Ti$_5$TaRu$_4$ [P4/mmm, no. 123] / DFT (r2SCAN) / (ρλ)_max (worst transport axis) 28.4 ×10⁻¹⁶ Ω m²
EuGa$_2$Te$_4$ [Cccm, no. 66] / r2SCAN+rVV10 / bulk modulus K 30 GPa
FeGa2Al6 [P-62m] / r2SCAN+rVV10 / magnetic moment 0.0 μ_B/atom
Sc$_3$Pd$_2$Zn$_3$ [P$\bar{6}$2m, no. 189] / DFT (r2SCAN) / Sc 3d orbital occupancy per atom 2.0 / occupied Sc 3d band centre relative to E$_F$ -2.07 eV / Pd 4d orbital occupancy per atom 9.3 / occupied Pd 4d band centre relative to E$_F$ -3.92 eV / Zn 3d orbital occupancy per atom 10 / occupied Zn 3d band centre relative to E$_F$ -7.28 eV